Within r2SCAN+rVV10, orthorhombic Ru5Ti6As6 in Amm2 is found to have a unit cell volume of 519.2 Å³ and a number of atoms in the cell of 34. Within HSE, tetragonal Ga2TiMg in P4/mmm is found to have a unit cell volume (Z = 1) of 64.91 Å³. tetragonal SnIr2LaSb in P4/nmm was studied in r2SCAN+SOC, where its unit cell volume (Z = 2) equals 216.9 Å³. Within GGA-PBE, CaSO3 in Pnma is found to have a unit cell volume (Z = 4) of 286.9 Å³. Within SevenNet-0 (machine-learned potential), tetragonal Sn2Ni2BaO7 in I4/mmm (remark: not the ground state) is found to have a unit cell volume (24 atoms) of 306.0 Å³. Within r²SCAN, rhombohedral In3Al4As4Bi3 in R3m is found to have a unit cell volume (hexagonal axes) of 1222 Å³ and a number of formula units Z of 3. Within r2SCAN+U+rVV10, hexagonal Mo2K3Br9 in P63/m is found to have a unit cell volume of 876.1 Å³ and a number of formula units Z of 2. Within optB88-vdW, hexagonal V2Ti3Si3 in P63/mcm is found to have a unit cell volume of 231.3 Å³ and a number of atoms in the cell of 16.